DFT results

GeSi3 in P-4m2, -2.4% biaxial strain in the (001) plane, other dimensions held
functional: Tersoff (force field)
energy relative to the unstrained cell: 16.39 meV/atom
mean in-plane stress, positive in tension: -5.570 GPa

zirconium titanium nitride (ZrTi7N4) in Amm2, uniaxial strain ε = -3% along [001]
functional: PET-MAD-S 1.6 (machine-learned potential)
energy relative to the unstrained cell: 13.71 meV/atom
uniaxial stress, positive in tension: -11.81 GPa

strontium gallium tin hydride (SrGaSnH) in P3m1, (0001) plane strained biaxially by +1.6%
functional: PBE+D3(BJ)
energy relative to the unstrained cell: 4.157 meV/atom
mean in-plane stress, positive in tension: 1.837 GPa

zinc-blende AlAs in F-43m, (111) plane strained biaxially by +2%
functional: PET-MAD-S 1.6+D3(BJ) (machine-learned potential)
energy relative to the unstrained cell: 8.841 meV/atom
mean in-plane stress, positive in tension: 3.023 GPa

AlB2-type NbB2 in P6/mmm, uniaxial strain ∥ [11-20]: +2%, transverse dimensions constant
functional: PET-MAD-S 1.6 (machine-learned potential)
energy relative to the unstrained cell: 4.677 meV/atom
uniaxial stress, positive in tension: 7.949 GPa

lead zirconium titanium oxide (Pb2ZrTiO6) in Pmm2, -2.25% biaxial (100) strain at constant perpendicular cell length
functional: SevenNet-0 (machine-learned potential)
energy relative to the unstrained cell: 11.47 meV/atom
mean in-plane stress, positive in tension: -6.412 GPa

fluorite CdF2, (111) plane strained biaxially by +2%
functional: GGA-PBE
energy relative to the unstrained cell: 2.436 meV/atom
mean in-plane stress, positive in tension: 1.614 GPa

InGaPAs in Cm, (001) plane strained biaxially by -1.5%
functional: GGA-PBE
energy relative to the unstrained cell: 4.094 meV/atom
mean in-plane stress, positive in tension: -1.719 GPa